Calculated properties

Formula & Space group & Functional & Result \\
\hline
Ruddlesden-Popper SnBa$_2$O$_4$ & - & PET-OMAD-S (machine-learned potential) & unit cell volume 227.9 Å³; number of formula units Z 2; volume per atom 16.28 Å³ \\
Al$_3$GaZr$_4$ & Pmmm & MACE-MPA-0 (machine-learned potential) & volume of the conventional unit cell 153.5 Å³; number of formula units Z 1 \\